First-principles data

double perovskite Cs2BiInBr6 [#225]
functional: HSE06 hybrid DFT
theoretical band gap: 0.78 eV

BaBrO2(ClO2) [Cm], no spin
functional: r2SCAN meta-GGA
energy of formation: -0.87 eV/atom

lead titanate [#99]
functional: DFT (PBEsol)
lattice constant a: 3.872 Å
density: 8.031 g/cm³
mean distance to the nearest neighbour: 1.998 Å
shortest distance from Ti to its first shell of neighbours: 1.772 Å
longest distance from Ti to its first shell of neighbours: 1.965 Å
observed: a = 3.905, c = 4.152 Å (tetragonal, 298 K), density 7.94 g/cm³ (tetragonal, calculated from crystal structure)

Pt4B [#51]
functional: r2SCAN meta-GGA
density: 18.15 g/cm³
energy above competing phases: 17 meV/atom
cohesive energy: 5.96 eV/atom
states at Fermi level: 0.56 per eV per atom

KCuTe2 [#129]
functional: r2SCAN meta-GGA
energy of formation: -0.57 eV/atom

Cs2KMg3P3 [#189]
functional: r2SCAN meta-GGA
net moment: 0.00 μB/atom

β-Li3N [P63/mmc], temperature: 300, doping: 21
functional: a constant relaxation time in r2SCAN
Seebeck coefficient with 10²¹ holes per cm³ at 300 K from the bands alone: 90 μV/K

beta-Li2ZrCl6 [C2/m]
functional: HSE06 hybrid DFT
theoretical band gap: 4.77 eV